Crystal; Space group; System; Functional; Remark; Result
TiN(001)/Y2Si2O7(110); -; -; r2SCAN+rVV10; this method failed a lab check: a work of adhesion's change between two substrates; equilibrium contact angle 111 deg
NiCu4Zn4; No. 139; -; r2SCAN meta-GGA; -; enthalpy of formation -0.1 eV per atom
CsLi2AcSb2; P-3m1; -; r2SCAN+rVV10; -; V/N 33 Å^3/atom
Ti2SnC MAX phase; -; -; OFR2; -; "elastic constant C33 282 GPa; elastic constant C44 102 GPa; elastic constant C66 95.3 GPa"
cinnabar-type HgSe; No. 154; point defect F_Se; r2SCAN+rVV10 with HSE06 band edges; -; "(+/-) CTL above the VBM 0.94 eV; (+/-) CTL below the CBM 0.48 eV"
Pd6Sn2Sb; No. 189; -; r2SCAN meta-GGA; metallic, and in good metals electrons carry most of the heat; "ratio of bulk modulus to shear modulus 3.87; longitudinal sound velocity 4.17 km/s; vt 1.83 km/s; vm 2.06 km/s; Debye characteristic temperature 238 K; minimum lattice contribution to the thermal conductivity 0.65 W/m-K"
K2UPu2S6; No. 12; -; r2SCAN+rVV10; -; "energy above hull (E_hull) 33 meV per atom; E_coh 4.97 eV per atom; density 5.20 g/cm3"
Zr2Fe2GeSiC; No. 8; -; r2SCAN meta-GGA; -; "plasma frequency 2.36 eV; RMS Fermi velocity 3.29 ×10⁵ m/s; ρλ 30.9 ×10⁻¹⁶ Ω m²; ωp,min 2.12 eV; Drude plasma energy (maximum over directions) 2.52 eV; resistivity × MFP along the best axis 27.8 ×10⁻¹⁶ Ω m²"
Cs3TaO2S2; No. 44; -; DFT (PBEsol); without LO-TO splitting; highest-frequency Γ mode without LO–TO splitting 823 cm-1
LuTaN2; P63/mmc; -; DFT (PBEsol); -; minimum optical phonon frequency ω_min at the Γ point (imaginary modes negative) 87.42 cm-1
Na2MgUSe4; No. 10; -; r2SCAN+rVV10; -; effective mass of electrons 3.40 m_e
ScZrFeRh; No. 99; -; r2SCAN meta-GGA; -; "plasma frequency 3.42 eV; RMS Fermi velocity 5.03 ×10⁵ m/s; ρλ 22.4 ×10⁻¹⁶ Ω m²; ωp,min 3.33 eV; Drude plasma energy (maximum over directions) 3.60 eV; resistivity × MFP along the best axis 22.0 ×10⁻¹⁶ Ω m²"
Be2Zn5S4Se3; No. 160; -; DD-RSH-CAM; -; "theoretical maximum gap around the Fermi energy 3.649 eV; theoretical gap between the highest occupied and lowest unoccupied levels 3.649 eV"
trigonal Ti2C; No. 166; -; r2SCAN meta-GGA; -; enthalpy of formation -0.7 eV per atom
Fe6NiGe6; No. 71; -; r2SCAN meta-GGA; -; "per-atom electron population of the occupied Fe(3d) states 6.8; normalized first moment of the occupied Fe 3d projected density of states about EF -2.94 eV; per-atom electron population of the occupied Ni(3d) states 9.0; normalized first moment of the occupied Ni 3d projected density of states about EF -1.50 eV; per-atom electron population of the occupied Ge(4s) states 1.5; normalized first moment of the occupied Ge 4s projected density of states about EF -9.34 eV"
YB6; No. 221; (1 1 0) facet, terminated by half a plane of YB2 over 2 B; r2SCAN meta-GGA; -; surface energy 1.6 J/m²
Rb2CuF5; P4/mmm; -; r2SCAN meta-GGA; -; "DOS effective mass md* of the conduction band 12 m_e; CB effective density of states at 300 K 9.8e+20 cm^-3; separation between the lowest conduction band and the next one of the same spin 0.74 eV; m*_DOS,h 31 m_e; hole effective density of states (Nv) at 300 K 4.3e+21 cm^-3; energy separation to the next valence band of the same spin 0.67 eV"
β-BaZrP2O8; -; -; HISS; -; theoretical band gap Eg 6.7 eV
Y2CoPt3Si4; No. 115; -; r2SCAN meta-GGA; -; "orbital-resolved DOS at EF for Y 4d (eV⁻¹ per Y atom) 0.60; orbital-resolved DOS at EF for Co 3d (eV⁻¹ per Co atom) 0.59; orbital-resolved DOS at EF for Pt 5d (eV⁻¹ per Pt atom) 0.17; orbital-resolved DOS at EF for Si 3p (eV⁻¹ per Si atom) 0.27"
chalcopyrite AgGaS2; I-42d; -; r2SCAN meta-GGA; -; "k²_max (thickness-shear mode) 5.1 %; maximum e31,f 0.35 C m⁻²; highest figure of merit for piezoelectric energy harvesting 1.5 GPa"
BaFe2Nb2(PO4)6; No. 146; -; r2SCAN+U shifted to the HSE06 gap; -; "refractive index for 589 nm light polarised normal to the c axis 1.83; refractive index along the c axis at 589 nm 1.86"
WFe3; No. 123; -; r2SCAN meta-GGA; -; "N(EF) with SOC 0.52 per eV per atom; cohesive energy with SOC 5.25 eV per atom"
Y6Ga2Al; No. 71; -; r2SCAN meta-GGA; -; "colour parameter L* 77; CIELAB a* 1; color parameter b* 4; C* 4"
P42/mnm IrO2(100) on Fd-3m Si(110); -; -; r2SCAN+rVV10; this method failed a lab check: work of separation; work of separation per unit area 4.08 J/m²